First-principles data

Compound	Space group	Method	Result
YbTcIrSi₂	I4̄m2	r2SCAN	energy above hull 0.0 meV/atom; cohesive energy 5.83 eV/atom; states at Fermi level 1.06 per eV per atom; unenhanced Sommerfeld coefficient 12.45 mJ/(mol K²); density 10.26 g/cm³; formation energy with spin-orbit coupling -0.881 eV/atom
BaPt₄In	F4̄3m	r2SCAN	energy above hull 95 meV/atom; cohesive energy 5.13 eV/atom; states at Fermi level 0.30 per eV per atom; unenhanced Sommerfeld coefficient 4.26 mJ/(mol K²); density 14.47 g/cm³; formation energy with spin-orbit coupling -0.559 eV/atom
Mg₂Ir₃Sn	Cmmm	r2SCAN	energy above hull 35 meV/atom; cohesive energy 5.07 eV/atom; states at Fermi level 0.20 per eV per atom; unenhanced Sommerfeld coefficient 2.76 mJ/(mol K²); density 13.37 g/cm³; formation energy with spin-orbit coupling -0.363 eV/atom
NiTiTe₂	Pmna	r²SCAN+rVV10	energy above hull 0.0 meV/atom; cohesive energy 4.38 eV/atom; states at Fermi level 0.23 per eV per atom; unenhanced Sommerfeld coefficient 2.20 mJ/(mol K²); density 6.62 g/cm³; formation energy with spin-orbit coupling -0.665 eV/atom
Fe₂PtGa	P4/mmm	r2SCAN	energy above hull 42 meV/atom; cohesive energy 4.78 eV/atom; states at Fermi level 0.55 per eV per atom; unenhanced Sommerfeld coefficient 5.16 mJ/(mol K²); density 11.65 g/cm³; formation energy with spin-orbit coupling -0.313 eV/atom
MgAl7	Fm-3m	r2SCAN	energy above hull 20 meV/atom; cohesive energy 3.34 eV/atom; states at Fermi level 0.30 per eV per atom; unenhanced Sommerfeld coefficient 5.68 mJ/(mol K²); density 2.67 g/cm³
SrPd₄P₂	Cmmm	r2SCAN	energy above hull 57 meV/atom; cohesive energy 4.32 eV/atom; states at Fermi level 0.44 per eV per atom; unenhanced Sommerfeld coefficient 7.35 mJ/(mol K²); density 8.10 g/cm³
Y₂Cu₂Ga₃	Cmcm	r2SCAN	energy above hull 34 meV/atom; cohesive energy 4.06 eV/atom; states at Fermi level 0.55 per eV per atom; unenhanced Sommerfeld coefficient 9.17 mJ/(mol K²); density 6.56 g/cm³